Calculated properties

compound & space group & theory & cell volume [Å³] & number of atoms in the cell & volume per atom [Å³] \\
\hline
InTe$_2$Se & P2$_1$/m & r²SCAN+rVV10 & 238.9 & 8 & 29.86 \\